{"formula": "Zr5CuSb3 (zirconium copper antimonide)", "sg": "P63/mcm, hexagonal", "xc": "r2SCAN", "G [GPa]": 73.2, "Young's modulus [GPa]": 184, "Poisson's ratio ν": 0.25, "crystal density [g/cm^3]": 7.86, "bulk modulus (K) [GPa]": 124, "A^U": 0.12}
{"formula": "BiSb11 (bismuth antimonide)", "sg": "Cm, monoclinic", "xc": "r2SCAN+rVV10", "G [GPa]": 24.7, "Young's modulus [GPa]": 60.9, "Poisson's ratio ν": 0.23, "crystal density [g/cm^3]": 6.88, "bulk modulus (K) [GPa]": 34.2, "A^U": 3.2}
{"formula": "Zr4CN", "sg": "Imma, orthorhombic", "xc": "r2SCAN", "G [GPa]": 53.8, "Young's modulus [GPa]": 143, "Poisson's ratio ν": 0.33, "crystal density [g/cm^3]": 6.43, "bulk modulus (K) [GPa]": 139, "A^U": 3.5}
{"formula": "Ti8Fe16AlSi7", "sg": "Fm-3m", "xc": "r2SCAN", "G [GPa]": 162, "Young's modulus [GPa]": 398}
{"formula": "double perovskite Ca3WO6", "xc": "r2SCAN+U", "G [GPa]": 70, "Young's modulus [GPa]": 178}
{"formula": "ZrCuSi2 (zirconium copper silicide)", "sg": "P4/nmm, tetragonal", "xc": "r2SCAN", "G [GPa]": 92.7, "Young's modulus [GPa]": 227, "Poisson's ratio ν": 0.22, "crystal density [g/cm^3]": 5.66, "bulk modulus (K) [GPa]": 136, "A^U": 0.45}
{"formula": "V6NiAu", "sg": "Pm-3", "xc": "r2SCAN", "G [GPa]": 94.3, "Young's modulus [GPa]": 240, "Poisson's ratio ν": 0.27, "crystal density [g/cm^3]": 8.60, "bulk modulus (K) [GPa]": 176, "A^U": 0.49}
{"formula": "BaPtBi3 intermetallic", "sg": "Pmn21, orthorhombic", "xc": "r2SCAN+rVV10", "G [GPa]": 14.7, "Young's modulus [GPa]": 40.7, "Poisson's ratio ν": 0.38, "crystal density [g/cm^3]": 10.3, "bulk modulus (K) [GPa]": 56.8, "A^U": 0.66}
{"formula": "C10H9CuN3O6PV", "sg": "P-1", "xc": "r2SCAN+rVV10", "G [GPa]": 8.4, "Young's modulus [GPa]": 21.7, "Poisson's ratio ν": 0.29, "crystal density [g/cm^3]": 2.22, "bulk modulus (K) [GPa]": 16.8, "A^U": 2.6}
{"formula": "Pb4Zr3TiO12 (lead zirconium titanium oxide)", "sg": "Cm, monoclinic", "xc": "r2SCAN", "G [GPa]": 48.5, "Young's modulus [GPa]": 129, "Poisson's ratio ν": 0.33, "crystal density [g/cm^3]": 7.82, "bulk modulus (K) [GPa]": 122, "A^U": 1.1}
{"formula": "CsRb3Lu4Hf4O16", "sg": "C2/m, monoclinic", "xc": "r2SCAN", "G [GPa]": 27, "Young's modulus [GPa]": 69}
{"formula": "Ca2ZnRuO6 (calcium zinc ruthenium oxide)", "sg": "C2/m, monoclinic", "xc": "r2SCAN", "G [GPa]": 44.9, "Young's modulus [GPa]": 123, "Poisson's ratio ν": 0.37, "crystal density [g/cm^3]": 4.95, "bulk modulus (K) [GPa]": 151, "A^U": 1.1}
{"formula": "La4Mg5Co2 intermetallic", "sg": "P2/m, monoclinic", "xc": "r2SCAN", "G [GPa]": 12.0, "Young's modulus [GPa]": 32.5, "Poisson's ratio ν": 0.35, "crystal density [g/cm^3]": 4.45, "bulk modulus (K) [GPa]": 36.5, "A^U": 0.48}
{"formula": "Ba4Fe4O11 (barium iron oxide)", "sg": "P1, triclinic", "xc": "r2SCAN+U", "G [GPa]": 54, "Young's modulus [GPa]": 139}
{"formula": "Mg2PdAu6 intermetallic", "sg": "C2/m, monoclinic", "xc": "r2SCAN", "G [GPa]": 33.0, "Young's modulus [GPa]": 91.3, "Poisson's ratio ν": 0.38, "crystal density [g/cm^3]": 14.5, "bulk modulus (K) [GPa]": 130, "A^U": 0.87}
{"formula": "LiSrBO3", "sg": "P21/c, monoclinic", "xc": "r2SCAN", "G [GPa]": 33.7, "Young's modulus [GPa]": 87.2, "Poisson's ratio ν": 0.29, "crystal density [g/cm^3]": 3.63, "bulk modulus (K) [GPa]": 56.9, "A^U": 3.1}
{"formula": "Sc9Al3O2", "sg": "P-3m1", "xc": "r2SCAN", "G [GPa]": 58, "Young's modulus [GPa]": 143}
{"formula": "CuGaSiSe4", "sg": "I-4", "observed": "CuGaSiSe4 (tetragonal): density 4.74 g/cm³", "xc": "r2SCAN", "G [GPa]": 27.1, "Young's modulus [GPa]": 67.7, "Poisson's ratio ν": 0.25, "crystal density [g/cm^3]": 4.86, "bulk modulus (K) [GPa]": 44.8, "A^U": 1.0}
{"formula": "KBaNiIrO6", "sg": "C2/m, monoclinic", "xc": "r2SCAN", "G [GPa]": 41, "Young's modulus [GPa]": 109}
{"formula": "CaMg2CuAu4 intermetallic", "sg": "R-3m, rhombohedral", "xc": "r2SCAN", "G [GPa]": 20.4, "Young's modulus [GPa]": 55.5, "Poisson's ratio ν": 0.36, "crystal density [g/cm^3]": 10.3, "bulk modulus (K) [GPa]": 60.1, "A^U": 3.2}
{"formula": "ZnBeTe2 (zinc beryllium telluride)", "sg": "Pmc21, orthorhombic", "xc": "r2SCAN+rVV10", "G [GPa]": 32.1, "Young's modulus [GPa]": 80.9, "Poisson's ratio ν": 0.26, "crystal density [g/cm^3]": 5.44, "bulk modulus (K) [GPa]": 55.9, "A^U": 0.23}
{"formula": "RhZn3 intermetallic", "sg": "I4/mmm, tetragonal", "xc": "r2SCAN", "G [GPa]": 48.8, "Young's modulus [GPa]": 132, "Poisson's ratio ν": 0.35, "crystal density [g/cm^3]": 9.22, "bulk modulus (K) [GPa]": 150, "A^U": 3.6}
{"formula": "DyMg2Rh3 intermetallic", "sg": "P-3m1, trigonal", "xc": "PBEsol", "G [GPa]": 55, "Young's modulus [GPa]": 144}
{"formula": "MnFe6In3GaTiO18", "sg": "Pnn2, orthorhombic", "xc": "r2SCAN+U", "G [GPa]": 73, "Young's modulus [GPa]": 193}